Simulation summary

At the r2SCAN+U level, hexagonal K2Mn3V2O8(CO3) in P63/m, hexagonal shows a unit cell volume of 521.0 Å³ and a number of formula units Z of 2.

At the r2SCAN level, cubic TaRhCu4 in F-43m, cubic shows a volume of the conventional unit cell of 301.7 Å³, a number of atoms in the cell of 24 and a volume per atom of 12.57 Å³.

According to r2SCAN+rVV10, rhombohedral germanium telluride in R-3m, rhombohedral has a unit cell volume (hexagonal axes) of 701.0 Å³ and a number of formula units Z of 12.

At the PBE level, monoclinic NbReSi4 in C2/m, monoclinic shows a unit cell volume (Z = 2) of 166.8 Å³.